DFT results

| Crystal | Symmetry | Theory | Result |
|---|---|---|---|
| orthorhombic Al₃Zn₃Ti₂ | Pmmm | r²SCAN | C11 220 GPa; C12 67.3 GPa; C13 63.5 GPa; C22 216 GPa; C23 64.6 GPa; C33 217 GPa |
| tetragonal NiMoNb₂ | P4/mmm | MACE-MPA-0 (machine-learned potential) | cell volume per atom 16 A^3/atom |
| hexagonal Nb₂TaSe₅ | P6₃/mmc | r²SCAN+rVV10 | total magnetic moment per atom 0.0 μ_B/atom |
| trigonal U₂AsN₂ | P-3m1 | r²SCAN | cell volume per atom 17 A^3/atom |
| cubic InRhTm₄ | F-43m | r²SCAN | density of states at the Fermi energy 0.39 per eV per atom |
| rhombohedral Co₂MnFe₃P₆O₂₄ | R3 | r²SCAN+U | calculated bandgap 0.7 eV |
| cubic Si(100) covered by rhombohedral RbDyS₂(10-11) | - | r²SCAN+rVV10 | work of separation 0.996 J/m^2; minimum interfacial distance 2.21 Å; interface dipole potential -2.29 eV |
| tetragonal Sn₂AgLiTe₂F₂ | P-4m2 | LDA | cell volume per atom 20 A^3/atom |